First-principles data

compound  functional  remark  result
SnS, doped with 10^18.8 cm⁻³ Na, grown at 350 °C with anion share 1  HSE (33% exact exchange) defect energies in mass action  -  log10 of the free hole concentration p in cm⁻³ 18.82; log10 of the compensating charge density in cm⁻³ 12.73; supersaturation (μ − μ_sat) -0.112 eV
tantalum-doped MoS2 with a dopant concentration of 10^20.7 cm⁻³, annealed at 600 °C after growth at 600 °C, an anion share of 1 and a hydrogen partial pressure of 10^−4 bar  VASP (PBEsol with hybrid band edges)  hydrogen from H2 or its compound with the anion, whichever gives it the lower chemical potential  log10 of the free hole concentration p in cm⁻³ 20.70; acceptor transition level relative to the VBM 0.190 eV; supersaturation (μ − μ_sat) 0.577 eV
beryllium-doped GaP with a dopant concentration of 10^17.3 cm⁻³, grown at 1000 °C and anion share 0.3  Ours   (r²SCAN)  -  log10 of the free hole concentration p in cm⁻³ 17.26; supersaturation (μ − μ_sat) -1.32 eV
GaSb:Zn (43% GaAs, [Zn] = 10^19.9 cm⁻³, growth temperature 500 °C, anion share 0.55)  VASP (PBEsol)  -  log10 of the free hole concentration p in cm⁻³ 19.90; log10 of the compensating charge density in cm⁻³ 12.3; log10 of the solid solubility limit in atoms/cm³ 20.52; supersaturation (μ − μ_sat) -0.309 eV